crystalline NbPt on amorphous Al2O3
functional: r2SCAN with HSE06 band edges
remark: a learned potential made the glass; doubtful
p-type barrier height: 4.085 eV